{"compound": "CdPbMg2O4", "space_group": "Pmm2", "method": "r²SCAN+rVV10", "hole mass (harmonic mean over directions) [m_e]": 1.954, "median energy of the optical transitions [eV]": 6.041}
{"compound": "monoclinic In₂Al₄N₃P₃", "space_group": "Cm", "method": "r2SCAN", "hole mass (harmonic mean over directions) [m_e]": 0.519, "highest zone-centre vibration of the computed cell [cm⁻¹]": 729.1}
{"compound": "trigonal LaZrPO₆", "space_group": "P312", "method": "r²SCAN+D3(BJ)-ATM", "hole mass (harmonic mean over directions) [m_e]": 1.165}
{"compound": "HgZn3S4", "space_group": "P3m1", "system": "+2% biaxial strain in the (0001) plane, other dimensions held", "method": "r2SCAN", "hole mass (harmonic mean over directions) [m_e]": 0.469, "energy relative to the unstrained cell [meV/atom]": 8.059, "mean in-plane stress, positive in tension [GPa]": 2.939}
{"compound": "monoclinic NaZrO₃", "space_group": "C2/m", "method": "r2SCAN", "remark": "doubtful", "hole mass (harmonic mean over directions) [m_e]": 6.478}
{"compound": "orthorhombic Cs₂AuP", "space_group": "Cmcm", "method": "MS2", "hole mass (harmonic mean over directions) [m_e]": 0.885}
{"compound": "GaAlP2", "space_group": "P3m1", "system": "+2% biaxial strain in the (0001) plane, other dimensions held", "method": "LDA", "hole mass (harmonic mean over directions) [m_e]": 0.379, "energy relative to the unstrained cell [meV/atom]": 10.57, "mean in-plane stress, positive in tension [GPa]": 4.122}
{"compound": "cubic C₁₂O₁₂Ru₄S₄", "space_group": "I-43m", "system": "at 4.5 GPa", "method": "optB88-vdW", "remark": "doubtful", "hole mass (harmonic mean over directions) [m_e]": 3.822}
{"compound": "C10H10O2S2", "space_group": "C2/c", "method": "r²SCAN+rVV10", "hole mass (harmonic mean over directions) [m_e]": 3.432}
{"compound": "Al5Sb3Se3", "space_group": "Pmm2", "method": "PBEsol", "hole mass (harmonic mean over directions) [m_e]": 0.264, "shear modulus (Hill average) [GPa]": 18.53, "Young's modulus (Hill average) [GPa]": 47.23, "Poisson's ratio (Hill average)": 0.274, "longitudinal speed of sound in a polycrystal [km/s]": 3.873}
{"compound": "monoclinic Mo₃SSe₅", "space_group": "Cm", "system": "-0.75% biaxial strain in the (001) plane", "method": "GFN1-xTB (tight binding)", "hole mass (harmonic mean over directions) [m_e]": 1.603}
{"compound": "rhombohedral CaMgSe₂", "space_group": "R-3m", "method": "LDA", "hole mass (harmonic mean over directions) [m_e]": 0.372, "shear modulus (Hill average) [GPa]": 38.56, "Young's modulus (Hill average) [GPa]": 96.11, "elastic constant C11 [GPa]": 111.8, "elastic constant C12 [GPa]": 37.03}